Formula  Space group  Theory  Result
AmRhSr₃O₆  R3̄c, rhombohedral  r²SCAN  size of the spin moment per americium atom with spin-orbit interaction included 5.19 μ_B
Nb₆AmKCl₁₈  R3, rhombohedral  r2SCAN+rVV10  size of the spin moment per americium atom with spin-orbit interaction included 5.78 μ_B; total spin magnetic moment with spin-orbit coupling 6.35 μB per formula unit
TaFe2Zn  Fm-3m  r²SCAN  size of the spin moment per iron atom with spin-orbit interaction included 2.26 μ_B
Pt₂CuK₂O₆  C2/m, monoclinic  r2SCAN+U  size of the spin moment per copper atom with spin-orbit interaction included 0.71 μ_B; total spin magnetic moment with spin-orbit coupling 1.00 μB per formula unit
Pu₂K₂Cl₇  Cmmm, orthorhombic  r2SCAN+U  size of the spin moment per plutonium atom with spin-orbit interaction included 5.01 μ_B; total spin magnetic moment with spin-orbit coupling 10.73 μB per formula unit
PtMn₃O₈  R3̄m, rhombohedral  r2SCAN+U+rVV10  size of the spin moment per manganese atom with spin-orbit interaction included 2.75 μ_B; total spin magnetic moment with spin-orbit coupling 9.00 μB per formula unit
VRb₂I₄Cl₂  C2/m, monoclinic  r2SCAN+U+rVV10  size of the spin moment per vanadium atom with spin-orbit interaction included 1.04 μ_B
Np₂HgCl₇  Cmmm, orthorhombic  r2SCAN+rVV10  size of the spin moment per neptunium atom with spin-orbit interaction included 3.14 μ_B
Sn₄Cu₃U₃  I4̄3d, cubic  r²SCAN  size of the spin moment per uranium atom with spin-orbit interaction included 2.20 μ_B
Ti6Sn2N  P-3m1  r²SCAN  size of the spin moment per titanium atom with spin-orbit interaction included 0.23 μ_B
PtMn₂Zr₆  Immm, orthorhombic  r²SCAN  size of the spin moment per zirconium atom with spin-orbit interaction included 0.27 μ_B; size of the spin moment per manganese atom with spin-orbit interaction included 2.73 μ_B; total spin magnetic moment with spin-orbit coupling 2.37 μB per formula unit
CoPdPt3  C2/m  r²SCAN  size of the spin moment per cobalt atom with spin-orbit interaction included 2.27 μ_B
Ir₂NiF₉  P321, trigonal  r2SCAN+U  size of the spin moment per nickel atom with spin-orbit interaction included 1.75 μ_B; total spin magnetic moment with spin-orbit coupling 1.98 μB per formula unit
URb₂F₆  Cmcm, orthorhombic  r2SCAN+U  size of the spin moment per uranium atom with spin-orbit interaction included 1.58 μ_B; total spin magnetic moment with spin-orbit coupling 1.90 μB per formula unit
Ba3NiRuIrO9  P-3m1  r2SCAN+U  size of the spin moment per nickel atom with spin-orbit interaction included 1.74 μ_B; size of the spin moment per ruthenium atom with spin-orbit interaction included 1.42 μ_B; size of the spin moment per iridium atom with spin-orbit interaction included 0.65 μ_B; total spin magnetic moment with spin-orbit coupling 1.19 μB per formula unit
Cs3Tl2NpBr9  P-3m1  r2SCAN+rVV10  size of the spin moment per neptunium atom with spin-orbit interaction included 2.86 μ_B